r2SCAN meta-GGA run on B2 Cd1 O4 (C2/c, No. 15) finished: crystallographic density D_x = 4.44 g/cm³, formation energy with respect to competing phases = 36 meV/atom, atomisation energy per atom = 5.77 eV/atom
PBE0@PBE run on F4 Mg1 Zn1 (P-42₁m, No. 113), substitutional antimony impurity at the zinc site, 1 in 4 finished: computed maximum gap around the Fermi energy = 3.669 eV, computed HOMO-LUMO gap = 2.221 eV, total spin magnetic moment of the cell = 1 Bohr magnetons, max. atomic spin moment m_s = 0.326 Bohr magnetons
r2SCAN meta-GGA run on Ca (P4₁32, No. 213) finished: formation enthalpy = 0.0 eV/atom
PET-OMat-S (machine-learned potential) run on In1 N2 Sc1 (P-4m2, No. 115) finished: formation enthalpy = -0.8 eV/atom
DFT (PBEsol) run on ThIr2Si2 (I4/mmm) finished: formation enthalpy = -1.1 eV/atom
PW91 run on B2 CoAl (Pm-3m, No. 221), at 10 GPa finished: density of states N(E) averaged over approximately E_F ± 0.2 eV = 0.404 states/eV per atom, Fermi velocity averaged over the Fermi surface = 3.288 10⁵ m/s
DFT (PBEsol) run on hexagonal close-packed Ti (remark: without LO-TO splitting) finished: maximum zone-center phonon frequency (no LO-TO splitting) = 193 cm^-1
DFT-LDA run on antifluorite Li₂Se, +2% biaxial strain in the (111) plane, other dimensions held finished: computed lowest direct bandgap = 3.091 eV